Within B3LYP, lutetium bismuth ruthenium oxide (Lu7Bi8RuO32) (#1) is found to have a calculated energy band gap of 0.00 eV.

Within HSE06, BaNiScSe3 (P-1) is found to have a calculated energy band gap of 1.21 eV.